DFT results

Crystal & Symmetry & System & Theory & Remark & Result \\
\hline
MoS2Br12 & C2/m & - & r2SCAN+U+rVV10 & - & electron effective mass 33.00 m_e \\
tetragonal Ga$_{2}$CrMo$_{5}$ & P$\bar{4}$m2 & - & r2SCAN & - & quadrupole coupling size (Ga) 5.77 MHz; highest NQR line (Ga) 2.94 MHz \\
cubic Ag$_{5}$Sr & F$\bar{4}$3m & at the lattice parameters of CaAg$_{5}$ & PET-OMat-S (machine-learned potential) & - & lowest optical phonon at the zone centre (negative if imaginary) 54.81 cm⁻¹ \\
orthorhombic BPS$_{4}$ (boron thiophosphate) & I222 & S vacancy (V$_\text{S}$) & HSE06 & further charges may be stable & transition level above valence band (+1/0) 0.13 eV; transition level below conduction band (+1/0) 2.95 eV \\
tetragonal RuCrBaP$_{2}$ & I$\bar{4}$m2 & - & r2SCAN & - & mean Bader charge (Ba) 1.33 e; mean Bader charge (Cr) 0.90 e; mean Bader charge (Ru) -0.21 e; mean Bader charge (P) -1.01 e \\
monoclinic SrBaH$_{2}$F$_{6}$ & C2/c & - & r2SCAN+SOC & - & valence spin splitting 0.00 meV; valence spin splitting coefficient α 0.00 eV Å; conduction spin splitting 0.00 meV; conduction spin splitting coefficient α 0.00 eV Å \\
La4Mg & R-3m & - & r2SCAN & - & states at the Fermi level per eV per atom of its element (La 5d) 1.43; states at the Fermi level per eV per atom of its element (La 4f) 0.13 \\
rhombohedral InRb$_{2}$At$_{6}$O$_{18}$ & R$\bar{3}$ & - & HSE06 & - & calculated band gap 0.00 eV \\
tetragonal MgSrAsF & P4/nmm & evaluated at temperature T = 300 K & r2SCAN & - & cubic forces at classical thermal displacements percent of harmonic 19; four phonon percent of heat carrying phonons scattering 9; tunnelling percent of conductivity 3 \\
rhombohedral Ni$_{3}$CaCs$_{4}$F$_{12}$ & R$\bar{3}$m & - & r2SCAN+U & - & nearest neighbours (Ni–F) 2.01 Å; nearest neighbours (Ca–F) 2.27 Å; nearest neighbours (Cs–F) 3.05 Å \\
trigonal Ga$_{2}$InF$_{9}$ & P321 & evaluated at temperature T = 300 K & r2SCAN & - & lattice thermal conductivity within one 100 nm grain (a) 2.5 W/(m K); lattice thermal conductivity within one 100 nm grain (b) 2.5 W/(m K); lattice thermal conductivity within one 100 nm grain (c) 4.3 W/(m K) \\
monoclinic WYO$_{4}$Br & C2/m & - & r2SCAN & - & mean Bader basin volume (Y) 12.8 Å³; mean Bader basin volume (W) 11.3 Å³; mean Bader basin volume (O) 16.3 Å³; mean Bader basin volume (Br) 35.7 Å³ \\